According to MACE-MPA-0 (machine-learned potential), ZrTi3Si4 (Pm) has a cell volume of 124.5 Å³, a number of formula units Z of 1 and a volume per atom of 15.56 Å³.

According to DFT-r2SCAN, AlPO4 (P-43n) has a cell volume (36 atoms) of 698.0 Å³.